Calculations on MnSrO2I [Cmcm] with r2SCAN+U shifted to the HSE06 gap yield a refractive index at long wavelengths of 1.96, an electronic permittivity of 3.84, a refractive index at 589 nm of 2.01, a birefringence at long wavelengths of 0.147, a birefringence at 589 nm of 0.162 and a Abbe number of 25.

Calculations on Pr4B4O11F2 [C2/c] with r2SCAN shifted to the HSE06 gap yield a refractive index at long wavelengths of 1.84, an electronic permittivity of 3.39, a refractive index at 589 nm of 1.86, a birefringence at long wavelengths of 0.035, a birefringence at 589 nm of 0.036 and a Abbe number of 60.

Calculations on BaFePuO6 [P-31c] with r2SCAN+U shifted to the HSE06 gap yield a refractive index at long wavelengths of 2.17, an electronic permittivity of 4.72, a refractive index at 589 nm of 2.33, a birefringence at long wavelengths of 0.196, a birefringence at 589 nm of 0.280 and a Abbe number of 6.3.

With r2SCAN shifted to the HSE06 gap, we obtain for Nb2ScRb3O8 [P-3m1] a refractive index at long wavelengths of 1.81, an electronic permittivity of 3.28, a refractive index at 589 nm of 1.84, a birefringence at long wavelengths of 0.050, a birefringence at 589 nm of 0.053 and a Abbe number of 39.

Calculations on NpLiNa2S4 [P2/m] with r2SCAN shifted to the HSE06 gap yield a refractive index at long wavelengths of 2.45, an electronic permittivity of 5.99, a refractive index at 589 nm of 3.63, a birefringence at long wavelengths of 0.424, a birefringence at 589 nm of 2.506 and an onset of direct absorption at 1 per μm of 1.98 eV.

In the lab, As2Se3 (P21/c) shows a refractive index of 3.24 (monoclinic, single crystal, at 632 nm, principal index n1, larger of two listed). In the lab, As2Se3 (phase not stated) shows an electronic permittivity of 8.8 (along c, 300 K). Calculations on alpha-As2Se3 with r2SCAN+rVV10 shifted to the HSE06 gap yield a refractive index at long wavelengths of 3.04, an electronic permittivity of 9.26, a refractive index at 589 nm of 3.54, a birefringence at long wavelengths of 0.400, a birefringence at 589 nm of 0.509 and an onset of direct absorption at 1 per μm of 2.31 eV.

Calculations on AgLi2AsS4 [I-42m] with r2SCAN shifted to the HSE06 gap yield a refractive index at long wavelengths of 2.29, an electronic permittivity of 5.25, a refractive index at 589 nm of 2.45, a birefringence at long wavelengths of 0.081, a birefringence at 589 nm of 0.110 and an onset of direct absorption at 1 per μm of 2.96 eV.

Calculations on beta-HfSrS3 with r2SCAN shifted to the HSE06 gap yield a refractive index at long wavelengths of 2.65, an electronic permittivity of 7.03, a refractive index at 589 nm of 2.99, a birefringence at long wavelengths of 0.041, a birefringence at 589 nm of 0.059 and an onset of direct absorption at 1 per μm of 2.38 eV.